1. LaY2Pt9 (R-3m): DFT-r2SCAN unit-cell volume (hexagonal axes) 670.3 Å³, number of atoms in the cell 36, volume per atom 18.62 Å³
2. TaP (#63): SCAN unit-cell volume (8 atoms) 121.2 Å³
3. Au₃Pb (#225): DFT-PBEsol unit-cell volume 314.0 Å³, number of atoms in the cell 16, volume per atom 19.63 Å³
4. BaSr2CaSe3S (Pm): PET-OMat-S (machine-learned potential) unit-cell volume (8 atoms) 247.2 Å³
5. CuPd3 (I4/mmm): DFT-PBEsol unit-cell volume 110.7 Å³, number of atoms in the cell 8, volume per atom 13.84 Å³
6. Cu8Se3O (F-43m): DFT-PBEsol unit-cell volume (48 atoms) 961.5 Å³, volume per atom 20.03 Å³
7. CdSnO₃ (#11): r2SCAN+D3(BJ) unit-cell volume 148.5 Å³, number of atoms in the cell 10, volume per atom 14.85 Å³
8. SrBa₄O₅ (#12): rigid-ion Morse (force field) unit-cell volume 400.0 Å³, number of formula units Z 2, volume per atom 20.00 Å³
9. Ba₂CuPd₃Zn₄ (#21): DFT-HSE06 unit-cell volume 431.8 Å³, number of atoms in the cell 20
10. Ga₃AlN₃Sb (#8): BEEF-vdW unit-cell volume 243.2 Å³, number of atoms in the cell 16
11. ErFeGe (#26): DFT-PBE unit-cell volume 217.0 Å³, number of atoms in the cell 12
12. BiCrS2 (P21/m): r2SCAN+rVV10 unit-cell volume (Z = 2) 172.1 Å³
13. K₂MgH₄ (#139): DFT-r2SCAN unit-cell volume 217.6 Å³, number of atoms in the cell 14, volume per atom 15.54 Å³
14. Sr₂Pt₂Sn (#15): DFT-r2SCAN unit-cell volume 501.6 Å³, number of formula units Z 4, volume per atom 25.08 Å³
15. CdAl₄As₄S (#160): DFT-r2SCAN unit-cell volume (hexagonal axes) 697.8 Å³, number of atoms in the cell 30
16. Sr₇Mg (#187): DFT-PBE unit-cell volume 403.1 Å³, number of formula units Z 1, volume per atom 50.38 Å³
17. Ti5Ga2C3 (R-3m): DFT-r2SCAN unit-cell volume (hexagonal axes) 388.2 Å³, number of formula units Z 3, volume per atom 12.94 Å³
18. CuHgSeI (Pna21): r2SCAN+rVV10 unit-cell volume (Z = 4) 441.6 Å³
19. In₄P₂AsSb (#82): AM05 unit-cell volume 453.7 Å³, number of formula units Z 2
20. MoSTe (#186): PET-MAD-S 1.6+D3(BJ) (machine-learned potential) unit-cell volume 126.6 Å³, number of atoms in the cell 6
21. hexagonal La₂O₂S: BEEF-vdW unit-cell volume 101.0 Å³, number of formula units Z 1
22. Si₃O₆N₂ (#42): DFT-r2SCAN unit-cell volume 1403 Å³, number of formula units Z 8, volume per atom 15.94 Å³
23. TaMo (#67): HSEsol unit-cell volume (8 atoms) 130.2 Å³
24. Cs₂RbMnO₄ (#11): r2SCAN+U unit-cell volume (Z = 2) 358.4 Å³